Simulation summary

| Formula | Symmetry | Case | Method | Result |
|---|---|---|---|---|
| ScZr<sub>2</sub>Ru<sub>4</sub>Al | R-3m | - | r2SCAN meta-GGA | ε″ (interband, 3 eV) 19; ε″ (interband, 5 eV) 14 |
| InAuAs2 | C2/m | -0.8% biaxial strain in the (001) plane | DFT (PBEsol) | volume 21.4 A^3/atom |
| β-krypton difluoride | - | under an applied pressure of 4 GPa | MGGAC | electron effective mass 1.04 m0 |
| ScTi<sub>4</sub>Ir<sub>5</sub> | P4/mmm | - | rMS-RPBEl | computed VBM–CBM gap 0.00 eV |